Calculated properties

According to LDA, rock-salt PbTe (Fm-3m) has a volume of the unit cell (8 atoms) of 260.5 Å³ and a volume per atom of 32.56 Å³.
At the rigid-ion Morse (force field) level, Ba$_{4}$TiSn$_{3}$O$_{12}$ (Im-3m) shows a unit cell volume (Z = 2) of 549.0 Å³.
According to PBEsol, hcp Li (P63/mmc) has a cell volume of 40.18 Å³ and a number of atoms in the cell of 2.
According to r2SCAN, GaIn$_{4}$AsSb$_{4}$ (R3m) has a unit cell volume (hexagonal axes) of 983.3 Å³, a number of formula units Z of 3 and a volume per atom of 32.78 Å³.
At the LDA level, LaNiGa$_{3}$ (I-4m2) shows a cell volume V (Z = 2) of 176.6 Å³ and a volume per atom of 17.66 Å³.
At the HSE06 level, Mg3Zn5Pt4O16 (P2) shows a unit cell volume of 307.7 Å³, a number of atoms in the cell of 28 and a volume per atom of 10.99 Å³.
At the r2SCAN level, TiAg$_{2}$In (P4mm) shows a cell volume of 72.79 Å³ and a number of atoms in the cell of 4.
According to PBEsol, Zn$_{2}$Hg$_{2}$Se$_{3}$S (Pm) has a volume of the unit cell of 196.9 Å³, a number of formula units Z of 1 and a volume per atom of 24.62 Å³.
At the MACE-MPA-0 (machine-learned potential) level, CrCo$_{2}$Ni$_{9}$ (P4/mmm) shows a unit cell volume (12 atoms) of 132.8 Å³.
At the LDA level, BiNbSe$_{4}$ (P-6m2) shows a unit cell volume (Z = 1) of 142.6 Å³.
At the BEEF-vdW level, Ta$_{3}$NbSi$_{2}$ (Cmcm) shows a volume of the unit cell of 390.3 Å³, a number of formula units Z of 4 and a volume per atom of 16.26 Å³.
According to r2SCAN0, Mg$_{2}$CdZnTe$_{2}$Se$_{2}$ (Pmm2) has a unit cell volume of 231.7 Å³ and a number of formula units Z of 1.